First-principles data

Task: estimate the r2SCAN+U result for K2WF7 [No. 15].
Answer: electron density of states mass 9.4 m_e, effective density of conduction states at 300 K 7.2e+20 per cm³, distance to the next conduction band of its spin 0.00 eV, distance to the conduction bottom of the other spin 0.63 eV, hole mass 48 m_e and hole density of states mass 13 m_e

Task: estimate the r2SCAN+rVV10 shifted to the HSE06 gap result for CaBi2O4 [No. 12].
Answer: refractive index at long wavelengths 2.17, electronic permittivity 4.71, refractive index at 589 nm 2.25, birefringence at long wavelengths 0.134, birefringence at 589 nm 0.143 and Abbe number 19

Task: estimate the r2SCAN result for SrAg2In2 [No. 139].
Answer: nearest neighbours (Ag–In) 2.77 Å and nearest neighbours (Sr–Ag) 3.62 Å

Q: What does r2SCAN give for La2N2S [C2/c] (at 600 K)?
A: The lattice thermal conductivity within one 100 nm grain (a) is 1.2 W/(m K), the lattice thermal conductivity within one 100 nm grain (b) is 1.5 W/(m K) and the lattice thermal conductivity within one 100 nm grain (c) is 1.5 W/(m K).

Task: estimate the r2SCAN with HSE06's opening result for the amorphous-SiO2/mostly crystalline HfO2 interface with an oxide layer of Gd and Zr in a 50:50 ratio (remark: a learned potential made the glass; 4f levels left out).
Answer: theoretical slab gap 5.046 eV

Task: estimate the r2SCAN+rVV10 result for RbCdP [No. 194].
Answer: energy above hull 13 meV/atom, cohesive energy 2.35 eV/atom and density 4.31 g/cm³

Task: estimate the r2SCAN result for neutral antisite Ni on the Mg sublattice in Mg4RhNi [No. 97] (24-atom cell).
Answer: mean outward shift of the defect site's first shell of neighbours -0.064 Å and largest shift of a host atom 0.196 Å

Task: estimate the SevenNet-0 (machine-learned potential) result for Sr4Au4BiSb3 [No. 215].
Answer: volume 29.6 Å³/atom

Q: What does r2SCAN give for ZrNbAu [No. 129]?
A: The bulk modulus is 149 GPa.

Task: estimate the r2SCAN+rVV10 result for HfNb2Te2 [No. 139].
Answer: bulk modulus 64 GPa

Q: What does r2SCAN give for LaMg5 [No. 65]?
A: The states at the Fermi level per eV per atom of its element (La 5d) is 1.86 and the states at the Fermi level per eV per atom of its element (La 4f) is 0.090.

Q: What does HSE06+BSE give for manganese perrhenate (MnRe2O8) [No. 164] (remark: not the ground state)?
A: The binding energy of the lowest direct exciton is 1.285 eV, the energy of the lowest bright exciton is 2.779 eV and the refractive index at 589 nm with excitons is 2.065.

Q: What does r2SCAN give for LaZr3N4 [No. 194]?
A: The states at the Fermi level is 0.31 per eV per atom.

Q: What does r2SCAN give for a neutral missing Ba atom in BaPd2S4 [No. 11] (Ba-rich)?
A: The unrelaxed formation energy is 7.10 eV.

Task: estimate the r2SCAN result for Y2Ni2Pd [No. 71].
Answer: mean Bader basin volume (Y) 15.5 Å³, mean Bader basin volume (Ni) 18.5 Å³ and mean Bader basin volume (Pd) 23.9 Å³

Q: What does LDA give for Ti2V2Si2C [No. 8]?
A: The density of states within about 0.2 eV of the Fermi level is 0.681 states/eV per atom.

Q: What does HSE06 give for the Te 3d5/2 XPS peak of 1T-silicon ditelluride?
A: The binding energy from the Fermi level is 569.05 eV.

Q: What does r2SCAN+U give for CdZnNi2F8 [Cmmm]?
A: The net moment is 0.00 μB/atom.

Task: estimate the r2SCAN shifted to the HSE06 gap result for ScCoH3 [No. 63].
Answer: refractive index at 589 nm (along a) 5.89, refractive index at 589 nm (along b) 4.48 and refractive index at 589 nm (along c) 4.42

Task: estimate the r2SCAN result for TaV3Ga2C2 [P3m1].
Answer: absorption of a small sphere in water (400 to 700 nm) 11 μm²/μm³ and absorption of a small sphere in water (700 to 1350 nm) 5.5 μm²/μm³

Task: estimate the r2SCAN result for Cu2P3O9 [Cmcm].
Answer: site moments (Cu) 0.41 μB

Task: estimate the HSE06 result for S on In's site in Bi3In5S12 [C2/m] (site 2a at 0 0 0).
Answer: transition level above valence band (+1/-1) 0.79 eV and transition level below conduction band (+1/-1) 1.29 eV

Q: What does evGW0@r2SCAN give for ilmenite CdSnO3 [R-3]?
A: The theoretical smallest direct gap is 2.792 eV.
In experiments on CdSnO3 (R-3), the band gap is 3.07 eV (ilmenite).

Task: estimate the r2SCAN+rVV10 result for melt-quenched amorphous Ga–Mg–O (30.1 at.% Ga, 12.3 at.% Mg and 57.5 at.% O) (remark: a learned potential made the glass; this method failed its lab check; its conductivities tend to be low).
Answer: Allen-Feldman thermal conductivity at 300 K 0.992 W/(m K) and thermal diffusivity at 300 K 0.381 mm²/s

Task: estimate the r2SCAN result for cadmium metatitanate (CdTiO3) [No. 26].
Answer: strongest Raman line 195 cm-1, strongest Raman line percent of area 15, strongest Raman line efficiency 1700 ×10⁻⁹ per cm per sr, total Raman efficiency 11000 ×10⁻⁹ per cm per sr and mean electronic permittivity 6.20

Task: estimate the r2SCAN result for Sc4IrBi2 [No. 140].
Answer: mean Bader charge (Sc) 1.49 e, mean Bader charge (Ir) -2.62 e and mean Bader charge (Bi) -1.67 e

Q: What does HSE06+D3(BJ) give for TiPtS3Te [No. 156] (on the lattice of ZrPtS3Te) (remark: doubtful)?
A: The lowest optical phonon at the zone centre (negative if imaginary) is 32.98 cm⁻¹.

Task: estimate the r2SCAN-L result for a Mg-for-Be substitution in K2SrBe2F8 [No. 166] (1 in 8).
Answer: theoretical widest gap near the Fermi level 7.330 eV and theoretical gap between filled and empty levels 7.330 eV

Q: What does r2SCAN give for NbMo3Ga2C2 [No. 156]?
A: The field gradient Vzz (Nb) is 4.23 ×10²¹ V/m², the field gradient's asymmetry (Nb) is 0.00, the quadrupole coupling size (Nb) is 32.8 MHz and the highest NQR line (Nb) is 5.46 MHz.

Task: estimate the r2SCAN result for Pt6Zn5Ga [Immm].
Answer: theoretical band gap 0.00 eV

Task: estimate the r2SCAN result for SrIrSn2 [No. 63].
Answer: mean Bader basin volume (Sr) 19.2 Å³, mean Bader basin volume (Ir) 26.5 Å³ and mean Bader basin volume (Sn) 25.8 Å³

Q: What does r2SCAN+U give for CrSbF10 [No. 14]?
A: The theoretical band gap is 1.18 eV.